DFT results

r²SCAN+SOC run on weberite-type NbLa3O7 (Pnma, No. 62), negative charge carriers (e⁻) finished: thermopower S with 1e+18 carriers/cm³ at 600 K = -723 uV/K, thermopower S with 1e+19 carriers/cm³ at 600 K = -525 uV/K, thermopower S with 1e+20 carriers/cm³ at 600 K = -327 uV/K, thermopower S with 1e+21 carriers/cm³ at 600 K = -134 uV/K
r²SCAN+SOC run on ordered Ba0.75Sr0.25S (Cmmm, No. 65), negative charge carriers (e⁻) finished: thermopower S with 1e+18 carriers/cm³ at 600 K = -593 uV/K, thermopower S with 1e+19 carriers/cm³ at 600 K = -396 uV/K, thermopower S with 1e+20 carriers/cm³ at 600 K = -206 uV/K, thermopower S with 1e+21 carriers/cm³ at 600 K = -66 uV/K
r²SCAN+SOC run on C14H28N2O12Zn (P-1, No. 2), negative charge carriers (e⁻) (remark: The electrons are so heavy that they may hop rather than move in bands, which the calculation assumes) finished: thermopower S with 1e+18 carriers/cm³ at 600 K = -707 uV/K, thermopower S with 1e+19 carriers/cm³ at 600 K = -508 uV/K, thermopower S with 1e+20 carriers/cm³ at 600 K = -308 uV/K, thermopower S with 1e+21 carriers/cm³ at 600 K = -90 uV/K
r²SCAN+SOC run on HgP2 (R3m, No. 160), hole carriers (remark: The undoped crystal's own electrons and holes change the coefficient by 10 μV/K or more up to 10¹⁸ per cm³ at 600 K and up to 10¹⁹ at 900 K, and the second set's often at heavier doping and lower temperature too. Those values, of which some even have their sign reversed, hang on the gap, and on giving electrons and holes the same relaxation time. r2SCAN usually makes a gap too narrow. HSE06 gives these bands a gap of 0.66 eV) finished: thermopower S with 1e+18 carriers/cm³ at 600 K = 448 uV/K, thermopower S with 1e+19 carriers/cm³ at 600 K = 583 uV/K, thermopower S with 1e+20 carriers/cm³ at 600 K = 389 uV/K, thermopower S with 1e+21 carriers/cm³ at 600 K = 190 uV/K
HSE06+SOC run on AlInCu2Te4 (I-4, No. 82), hole carriers finished: thermopower S with 1e+18 carriers/cm³ at 600 K = 549 uV/K, thermopower S with 1e+19 carriers/cm³ at 600 K = 353 uV/K, thermopower S with 1e+20 carriers/cm³ at 600 K = 173 uV/K, thermopower S with 1e+21 carriers/cm³ at 600 K = 63 uV/K
HSE06+SOC run on HgCs2F4 (I4/mmm, No. 139), hole carriers finished: thermopower S with 1e+18 carriers/cm³ at 600 K = 728 uV/K, thermopower S with 1e+19 carriers/cm³ at 600 K = 530 uV/K, thermopower S with 1e+20 carriers/cm³ at 600 K = 339 uV/K, thermopower S with 1e+21 carriers/cm³ at 600 K = 181 uV/K
HSE06+SOC run on YAsTe (Pnma, No. 62), negative charge carriers (e⁻) finished: thermopower S with 1e+18 carriers/cm³ at 600 K = -24 uV/K, thermopower S with 1e+19 carriers/cm³ at 600 K = -25 uV/K, thermopower S with 1e+20 carriers/cm³ at 600 K = -30 uV/K, thermopower S with 1e+21 carriers/cm³ at 600 K = -36 uV/K
HSE06 run on zircon-type HoAsO4, hole carriers finished: thermopower S with 1e+18 carriers/cm³ at 600 K = 838 uV/K, thermopower S with 1e+19 carriers/cm³ at 600 K = 640 uV/K, thermopower S with 1e+20 carriers/cm³ at 600 K = 442 uV/K, thermopower S with 1e+21 carriers/cm³ at 600 K = 247 uV/K
r²SCAN+SOC run on tetragonal YOF, hole carriers finished: thermopower S with 1e+18 carriers/cm³ at 600 K = 839 uV/K, thermopower S with 1e+19 carriers/cm³ at 600 K = 641 uV/K, thermopower S with 1e+20 carriers/cm³ at 600 K = 443 uV/K, thermopower S with 1e+21 carriers/cm³ at 600 K = 245 uV/K
r²SCAN+SOC run on VLi7N4 (P42/nmc, No. 137), hole carriers finished: thermopower S with 1e+18 carriers/cm³ at 600 K = 626 uV/K, thermopower S with 1e+19 carriers/cm³ at 600 K = 428 uV/K, thermopower S with 1e+20 carriers/cm³ at 600 K = 236 uV/K, thermopower S with 1e+21 carriers/cm³ at 600 K = 90 uV/K
HSE06+SOC run on CsN2H5 (Pnma, No. 62), hole carriers (remark: The holes are so heavy that they may hop rather than move in bands, which the calculation assumes) finished: thermopower S with 1e+18 carriers/cm³ at 600 K = 824 uV/K, thermopower S with 1e+19 carriers/cm³ at 600 K = 626 uV/K, thermopower S with 1e+20 carriers/cm³ at 600 K = 427 uV/K, thermopower S with 1e+21 carriers/cm³ at 600 K = 225 uV/K
r²SCAN+SOC run on GaZn3B6PO12 (R3m, No. 160), hole carriers finished: thermopower S with 1e+18 carriers/cm³ at 600 K = 815 uV/K, thermopower S with 1e+19 carriers/cm³ at 600 K = 616 uV/K, thermopower S with 1e+20 carriers/cm³ at 600 K = 418 uV/K, thermopower S with 1e+21 carriers/cm³ at 600 K = 216 uV/K
HSE06+SOC run on 1:2 ordered perovskite Nb2MgBa3O9, negative charge carriers (e⁻) finished: thermopower S with 1e+18 carriers/cm³ at 600 K = -678 uV/K, thermopower S with 1e+19 carriers/cm³ at 600 K = -482 uV/K, thermopower S with 1e+20 carriers/cm³ at 600 K = -300 uV/K, thermopower S with 1e+21 carriers/cm³ at 600 K = -150 uV/K
r²SCAN+SOC run on Tl2TiF6 (P-3m1), electrons (remark: The electrons are so heavy that they may hop rather than move in bands, which the calculation assumes) finished: thermopower S with 1e+18 carriers/cm³ at 600 K = -895 uV/K, thermopower S with 1e+19 carriers/cm³ at 600 K = -696 uV/K, thermopower S with 1e+20 carriers/cm³ at 600 K = -498 uV/K, thermopower S with 1e+21 carriers/cm³ at 600 K = -299 uV/K
HSE06+SOC run on MgAg2GeS4 (Pmn21, No. 31), hole carriers finished: thermopower S with 1e+18 carriers/cm³ at 600 K = 664 uV/K, thermopower S with 1e+19 carriers/cm³ at 600 K = 467 uV/K, thermopower S with 1e+20 carriers/cm³ at 600 K = 276 uV/K, thermopower S with 1e+21 carriers/cm³ at 600 K = 116 uV/K
r²SCAN+SOC run on γ-PdCl2 (P21/c, No. 14), negative charge carriers (e⁻) (remark: The undoped crystal's own electrons and holes change the coefficient by 10 μV/K or more up to 10¹⁹ per cm³ at 900 K, and the second set's often at heavier doping and lower temperature too. Those values hang on the gap, and on giving electrons and holes the same relaxation time. r2SCAN usually makes a gap too narrow. HSE06 gives these bands a gap of 2.08 eV) finished: thermopower S with 1e+18 carriers/cm³ at 600 K = -609 uV/K, thermopower S with 1e+19 carriers/cm³ at 600 K = -416 uV/K, thermopower S with 1e+20 carriers/cm³ at 600 K = -226 uV/K, thermopower S with 1e+21 carriers/cm³ at 600 K = -85 uV/K
HSE06+SOC run on Ge3As2P (C2/m, No. 12), hole carriers finished: thermopower S with 1e+18 carriers/cm³ at 600 K = 546 uV/K, thermopower S with 1e+19 carriers/cm³ at 600 K = 349 uV/K, thermopower S with 1e+20 carriers/cm³ at 600 K = 162 uV/K
HSE06+SOC run on KMgPO4·H2O (Pmn21, No. 31), negative charge carriers (e⁻) finished: thermopower S with 1e+18 carriers/cm³ at 600 K = -488 uV/K, thermopower S with 1e+19 carriers/cm³ at 600 K = -292 uV/K, thermopower S with 1e+20 carriers/cm³ at 600 K = -119 uV/K
r²SCAN+SOC run on ZnMoO4 (C2/c), electrons finished: thermopower S with 1e+18 carriers/cm³ at 600 K = -747 uV/K, thermopower S with 1e+19 carriers/cm³ at 600 K = -549 uV/K, thermopower S with 1e+20 carriers/cm³ at 600 K = -351 uV/K, thermopower S with 1e+21 carriers/cm³ at 600 K = -160 uV/K
r²SCAN+SOC run on TlC6OF5 (P-1, No. 2), negative charge carriers (e⁻) finished: thermopower S with 1e+18 carriers/cm³ at 600 K = -544 uV/K, thermopower S with 1e+19 carriers/cm³ at 600 K = -347 uV/K, thermopower S with 1e+20 carriers/cm³ at 600 K = -164 uV/K, thermopower S with 1e+21 carriers/cm³ at 600 K = -43 uV/K
r²SCAN+SOC run on AuSiAs (C2), electrons (remark: The undoped crystal's own electrons and holes change the coefficient by 10 μV/K or more up to 10¹⁸ per cm³ at 600 K and up to 10¹⁹ at 900 K, and the second set's often at heavier doping and lower temperature too. Those values hang on the gap, and on giving electrons and holes the same relaxation time. r2SCAN usually makes a gap too narrow. HSE06 gives these bands a gap of 0.78 eV) finished: thermopower S with 1e+18 carriers/cm³ at 600 K = -545 uV/K, thermopower S with 1e+19 carriers/cm³ at 600 K = -429 uV/K, thermopower S with 1e+20 carriers/cm³ at 600 K = -240 uV/K, thermopower S with 1e+21 carriers/cm³ at 600 K = -86 uV/K
HSE06+SOC run on CuAg2SbS4 (I-42m, No. 121), negative charge carriers (e⁻) finished: thermopower S with 1e+18 carriers/cm³ at 600 K = -367 uV/K, thermopower S with 1e+19 carriers/cm³ at 600 K = -192 uV/K, thermopower S with 1e+20 carriers/cm³ at 600 K = -113 uV/K
r²SCAN+SOC run on ScNH3Br3 (P-1, No. 2), negative charge carriers (e⁻) (remark: The electrons are so heavy that they may hop rather than move in bands, which the calculation assumes) finished: thermopower S with 1e+18 carriers/cm³ at 600 K = -758 uV/K, thermopower S with 1e+19 carriers/cm³ at 600 K = -560 uV/K, thermopower S with 1e+20 carriers/cm³ at 600 K = -361 uV/K, thermopower S with 1e+21 carriers/cm³ at 600 K = -163 uV/K
HSE06+SOC run on LaLiO2 (P21/c, No. 14), negative charge carriers (e⁻) finished: thermopower S with 1e+18 carriers/cm³ at 600 K = -692 uV/K, thermopower S with 1e+19 carriers/cm³ at 600 K = -494 uV/K, thermopower S with 1e+20 carriers/cm³ at 600 K = -300 uV/K, thermopower S with 1e+21 carriers/cm³ at 600 K = -129 uV/K
r²SCAN+SOC run on HgGeSe (C2/m), electrons (remark: The undoped crystal's own electrons and holes change the coefficient by 10 μV/K or more up to 10²¹ per cm³ at 300 K, up to 10²¹ at 600 K and up to 10²¹ at 900 K, and the second set's often at heavier doping and lower temperature too. Those values hang on the overlap, and on giving electrons and holes the same relaxation time. r2SCAN can close a real gap. HSE06 gives these bands no gap) finished: thermopower S with 1e+18 carriers/cm³ at 600 K = -31 uV/K, thermopower S with 1e+19 carriers/cm³ at 600 K = -32 uV/K, thermopower S with 1e+20 carriers/cm³ at 600 K = -35 uV/K, thermopower S with 1e+21 carriers/cm³ at 600 K = -38 uV/K
HSE06+SOC run on CuSbF6 (Fm-3m, No. 225), hole carriers finished: thermopower S with 1e+18 carriers/cm³ at 600 K = -203 uV/K, thermopower S with 1e+19 carriers/cm³ at 600 K = 75 uV/K, thermopower S with 1e+20 carriers/cm³ at 600 K = 425 uV/K, thermopower S with 1e+21 carriers/cm³ at 600 K = 241 uV/K
r²SCAN+SOC run on C3H4AgN3 (Pna21), electrons finished: thermopower S with 1e+18 carriers/cm³ at 600 K = -668 uV/K, thermopower S with 1e+19 carriers/cm³ at 600 K = -470 uV/K, thermopower S with 1e+20 carriers/cm³ at 600 K = -281 uV/K, thermopower S with 1e+21 carriers/cm³ at 600 K = -125 uV/K
r²SCAN+SOC run on B2 RhSc (Pm-3m, No. 221), hole carriers (remark: The undoped crystal's own electrons and holes change the coefficient by 10 μV/K or more up to 10²¹ per cm³ at 300 K, up to 10²¹ at 600 K and up to 10²¹ at 900 K, and the second set's often at heavier doping and lower temperature too. Those values, of which some even have their sign reversed, hang on the overlap, and on giving electrons and holes the same relaxation time) finished: thermopower S with 1e+18 carriers/cm³ at 600 K = -5 uV/K, thermopower S with 1e+19 carriers/cm³ at 600 K = -5 uV/K, thermopower S with 1e+20 carriers/cm³ at 600 K = -5 uV/K, thermopower S with 1e+21 carriers/cm³ at 600 K = 0 uV/K
r²SCAN+SOC run on ordered AlSb0.25As0.75 (P-43m, No. 215), negative charge carriers (e⁻) finished: thermopower S with 1e+18 carriers/cm³ at 600 K = -392 uV/K, thermopower S with 1e+19 carriers/cm³ at 600 K = -204 uV/K, thermopower S with 1e+20 carriers/cm³ at 600 K = -72 uV/K
HSE06+SOC run on ReTi2B2 (P4/mbm, No. 127), negative charge carriers (e⁻) finished: thermopower S with 1e+18 carriers/cm³ at 600 K = 12 uV/K, thermopower S with 1e+19 carriers/cm³ at 600 K = 12 uV/K, thermopower S with 1e+20 carriers/cm³ at 600 K = 12 uV/K, thermopower S with 1e+21 carriers/cm³ at 600 K = 10 uV/K
r²SCAN+SOC run on Pd5GaP (P4/mmm), holes (remark: The undoped crystal's own electrons and holes change the coefficient by 10 μV/K or more up to 10²⁰ per cm³ at 300 K, up to 10²¹ at 600 K and up to 10²¹ at 900 K, and the second set's often at heavier doping and lower temperature too. Those values, of which some even have their sign reversed, hang on the overlap, and on giving electrons and holes the same relaxation time. r2SCAN can close a real gap) finished: thermopower S with 1e+18 carriers/cm³ at 600 K = -4 uV/K, thermopower S with 1e+19 carriers/cm³ at 600 K = -4 uV/K, thermopower S with 1e+20 carriers/cm³ at 600 K = -4 uV/K, thermopower S with 1e+21 carriers/cm³ at 600 K = 2 uV/K
HSE06+SOC run on swedenborgite (Be4NaSbO7), hole carriers finished: thermopower S with 1e+18 carriers/cm³ at 600 K = 817 uV/K, thermopower S with 1e+19 carriers/cm³ at 600 K = 619 uV/K, thermopower S with 1e+20 carriers/cm³ at 600 K = 421 uV/K, thermopower S with 1e+21 carriers/cm³ at 600 K = 223 uV/K